With r²SCAN, we obtain for Ti<sub>10</sub>Au<sub>3</sub>N<sub>9</sub> in R-3m, #166 a magnetic moment of 0.00 μB/formula unit.